First-principles data

According to r2SCAN+rVV10, Sr2BiSb2 (Immm) has a Bi 6s electron count per atom (filled states) of 1.9, a barycentre of the filled part of the Bi 6s band referenced to the Fermi energy of -10.85 eV, a Bi 6p electron count per atom (filled states) of 3.6, a barycentre of the filled part of the Bi 6p band referenced to the Fermi energy of -2.42 eV, a Sb 5s electron count per atom (filled states) of 1.8 and a barycentre of the filled part of the Sb 5s band referenced to the Fermi energy of -8.98 eV. According to DFT-r2SCAN, LiMgF3 (#161) has a computed bandgap of 8.75 eV. According to DFT-HSE06, KRbLaYTe4 (#10) (under biaxial strain of -1.6% in the (001) plane) has a longest La–X distance (X = first-shell neighbor) of 3.209 Å and a perpendicular strain ε⊥ along the (001) normal of 1.229 %. According to r2SCAN+rVV10 shifted to the HSE06 gap, C8H10Br2N6O2Zn (P-1) has a direct absorption onset at α = 1 μm⁻¹ of 4.52 eV, a computed energy difference ΔE (absorption onset minus band gap) of 0.03 eV, a direct absorption onset at α = 10 μm⁻¹ of 4.53 eV, a direct optical absorption coefficient α at λ = 589 nm of 0.00 per μm and a η_max of an ideal 0.5 μm thick solar cell (direct transitions only) of 0.0 %.